DFT results

Compound  Symmetry  Theory  Remark  Result
MgCd$_{3}$S$_{2}$TeSe  Pm, no. 6  PET-OMat-S (machine-learned potential)  -  cell volume V 229.5 Å³; number of atoms in the cell 8
scheelite-type ErAsO$_{4}$  -  PBEsol  -  cell volume V 273.5 Å³; number of atoms in the cell 24
beta-HfMo$_{2}$O$_{8}$  -  r²SCAN+rVV10  -  cell volume V 559.9 Å³; number of formula units Z 4; volume per atom 12.72 Å³
AgCO$_{2}$  P2$_{1}$/c, no. 14  r²SCAN+D4  -  cell volume V (16 atoms) 188.8 Å³; volume per atom 11.80 Å³
Ti$_{2}$SeO  P$\bar{6}$2m, no. 189  PBEsol  -  cell volume V 160.4 Å³; number of formula units Z 3
Ca$_{3}$MgFe$_{2}$O$_{9}$  P$\bar{3}$m1, no. 164  HSE06  -  cell volume V (15 atoms) 159.9 Å³
ThSn  Fm$\bar{3}$m, no. 225  PBE  -  cell volume V (8 atoms) 263.7 Å³
FeGaGe  P4/nmm, no. 129  r2SCAN  -  cell volume V (Z = 2) 84.82 Å³
Li$_{2}$HfCl$_{6}$  R$\bar{3}$, no. 148  rev-vdW-DF2  -  cell volume V (hexagonal axes) 598.5 Å³; number of atoms in the cell 27; volume per atom 22.17 Å³
YAl$_{2}$  Fd$\bar{3}$m, no. 227  rev-vdW-DF2  -  cell volume V 486.3 Å³; number of formula units Z 8
SrMgBr$_{2}$  R$\bar{3}$m, no. 166  r2SCAN  -  cell volume V (hexagonal axes, Z = 3) 586.0 Å³; volume per atom 48.83 Å³
Pb$_{2}$NiN$_{2}$  Fmmm, no. 69  PBEsol  doubtful: it relaxed to a cell whose proportions differ from the given one's by over 8%  cell volume V (20 atoms) 336.4 Å³